[PET-MAD-S 1.6 (machine-learned potential)] HfNb2N [P4/nmm], +3% biaxial strain in the (001) plane, other dimensions held: softest optical mode frequency at q = 0 (negative if unstable) = 63.64 cm⁻¹
[r²SCAN+SOC] titanium copper telluride Ti6CuTe2 [P-62m], (10-10) facet, 12.2 Å film: work function = 3.71 eV
[r2SCAN meta-GGA] HfTi3C4 [Pm-3m]: root-mean-square displacement of Hf along one axis at 0 K = 0.024 Å, root-mean-square displacement of Ti along one axis at 0 K = 0.036 Å, root-mean-square displacement of C along one axis at 0 K = 0.051 Å
[r2SCAN meta-GGA] ZnBe2Te3 [Cc]: stiffness coefficient c46 = -9.2 GPa
[r²SCAN+rVV10 with HSE06 band edges] barium silver antimonide Ba2AgSb [Fm-3m], germanium at the antimony position, in the growth that favours it most: midgap formation energy = 0.32 eV
[HSE06 hybrid DFT] magnesium niobium oxide MgNb4O10 [P1]: calculated minimum direct band gap = 1.33 eV, calculated energy gap including spin-orbit interaction = 1.26 eV
[r²SCAN+rVV10 with HSE06 band edges] BaSiN2(010) on MgTiO3(01-12): VBM of the film relative to the substrate = 3.78 eV, CBM of the film relative to the substrate = 2.66 eV
[HSE06 with spin–orbit coupling] Al8SbAs7 [F-43m]: σ/τ at zero doping and T = 900 K = 0.00034 ×10¹⁸ per Ω m s
[HSE06 hybrid DFT] intermetallic V6Mo [R-3], -3% biaxial strain in the (0001) plane: electronic density of states near the Fermi level (within about 0.2 eV) = 0.870 states/eV per atom, direction-averaged in-plane stress σ_ip (positive for tension) = -0.153 GPa
[r²SCAN+rVV10] amorphous Al0.71Si0.16Ba0.08Sr0.05O1.51 (remark: a learned potential made the glass; this method failed its lab check; its conductivities tend to be low): AF thermal conductivity at 300 K = 1.02 W/mK, coefficient of thermal diffusivity at 300 K = 0.478 mm²/s
[r2SCAN meta-GGA] potassium sodium manganese bromide K4NaMn3Br12 [Im-3m]: mean local plus induced spin moment per Mn atom = 4.66 Bohr magnetons
[DFT-LDA] intermetallic NbAg [P4/mmm]: V/N = 16.4 A^3/atom
[r2SCAN meta-GGA] ZrF4 [P-1]: stiffness coefficient c45 = -4.4 GPa, stiffness coefficient c46 = 2.2 GPa, stiffness coefficient c56 = 13.4 GPa
[SCAN] lanthanum hafnium niobium oxide LaHfNbO6 [P312]: calculated band gap = 4.28 eV
[r²SCAN with HSE06 band edges] ordered In0.25Al0.75P [P-43m], cerium at the indium position: zero-phonon transition energy for electron capture by the q = +1 defect = 1.83 eV, Franck–Condon shift for electron capture at charge +1 = 0.12 eV, peak emission energy E_em for electron capture at charge +1 (if radiative) = 1.71 eV, FWHM at 300 K of the luminescence from electron capture by a centre of charge +1 = 0.19 eV
[r²SCAN+rVV10] C8H20NiO4P2S4 [P2_1/c]: conduction-band density-of-states effective mass = 20 m_0, effective density of states for electrons at T = 300 K = 2.2e+21 cm⁻³, energy distance from the lowest conduction band to the next = 0.00 eV, hole effective mass m_h* = 27 m_0, hole DOS mass m_dh = 12 m_0, effective density of states in the valence band at 300 K = 1.1e+21 cm⁻³
[r2SCAN meta-GGA] PtAg2Ga8 [C2/m]: worst-axis resistivity scaling figure of merit ρ_0 × λ = 20.0 ×10⁻¹⁶ Ω m²
[HSE06 hybrid DFT] Sr4GeN4 [C2/c]: calculated minimum direct band gap = 2.13 eV
[r2SCAN meta-GGA] ordered PtHg0.25Zn0.75 [Pmmm], (401) facet: surface energy γ = 1.17 J/m^2
[r²SCAN+rVV10 with HSE06 band edges] Mo0.25W0.75Se2/PtSTe bilayer (remark: this method failed a lab check: barrier for holes): VBM of the bottom layer relative to the top layer = 0.319 eV
[r²SCAN+rVV10] amorphous Ta0.69Si0.21Pb0.1O2.24 (remark: a learned potential made the glass; this method failed its lab check; its conductivities tend to be low): AF thermal conductivity at 300 K = 0.576 W/mK, coefficient of thermal diffusivity at 300 K = 0.285 mm²/s
[r2SCAN meta-GGA] intermetallic PtRh [R-3m]: V/N = 14.5 A^3/atom
[r2SCAN meta-GGA] Sn5Ge10Pb [P3m1], -2% biaxial strain in the (0001) plane: V/N = 26.8 A^3/atom
[r2SCAN meta-GGA] intermetallic MgRh3Zn2 [P4/mmm]: V/N = 13.8 A^3/atom